- orthorhombic La2Ir2Ag (Immm, orthorhombic): DFT (r2SCAN) electron occupation of the 4d subshell per silver atom 9.7, occupied Ag 4d band center relative to the Fermi level -5.16 eV
- monoclinic Hf3VS4Se4 (Pm, monoclinic), ultrathin sheet, 1L: rVV10 ΔEf -1.19 eV atom⁻¹
- monoclinic KTbGeS4 (P21, monoclinic): r2SCAN and r2SCAN+rVV10 (remark: signs depend on the cell's orientation) bare electronic contribution to r22 -1.71 pm/V, bare electronic contribution to r32 0.68 pm/V, bare electronic contribution to r52 -0.08 pm/V, bare electronic contribution to r43 0.54 pm/V, bare electronic contribution to r12 0.31 pm/V, bare electronic contribution to r61 0.33 pm/V
- orthorhombic Y6RhZn5 (Cmmm, orthorhombic): DFT (r2SCAN) elastic constant C44 42.4 GPa, elastic constant C55 43.4 GPa, elastic constant C66 27.2 GPa
- cubic CaAlBr6 (Fm-3m, cubic): PET-MAD-S 1.6 (machine-learned potential) ΔEf -1.40 eV atom⁻¹
- orthorhombic Y3IrO7 (Cmcm, orthorhombic): DFT (r2SCAN) shear modulus 70 GPa, Young's modulus E 186 GPa
- cubic ScZrMo4 (F-43m, cubic): PET-MAD-S 1.6 (machine-learned potential) polycrystalline P-wave velocity 5.351 km/s, polycrystalline transverse sound velocity 2.830 km/s, θD from elastic constants 357.7 K
- Ca3LaSn2 (Pmc21): DFT (r2SCAN) electric field gradient (EFG) Vzz at lanthanum nuclei -3.60 ×10²¹ V/m², La quadrupolar asymmetry parameter ηQ 0.23, magnitude of the La quadrupole coupling constant 17.9 MHz, highest ν_NQR(La) 3.83 MHz
- a-Ta2O5, Cl_i: hybrid DFT (HSE06) (remark: this method failed its lab check; a learned potential made the glass) σ of ε(+1/0) − E_VBM over sites 0.33 eV, σ of ε(0/-1) − E_VBM over sites 0.25 eV, σ of ε(+1/-1) − E_VBM over sites 0.18 eV
- orthorhombic ZnSiO3 (Amm2, orthorhombic): DFT-PBEsol (remark: without LO-TO splitting) highest phonon wavenumber at q = 0 (without LO–TO splitting) 980 1/cm
- monoclinic TaNb5C6 (C2/m, monoclinic): DFT (r2SCAN) atomic volume 11.2 Å^3/atom
- hexagonal YCo3Ga2 (P6/mmm, hexagonal): DFT (r2SCAN) max. atomic moment 1.87 μ_B, net magnetization 0.00 T, spin polarization ratio at the Fermi energy (absolute value) 0.00 %, energy of the lowest non-ferromagnetic order relative to the ferromagnetic state -12 meV per magnetic atom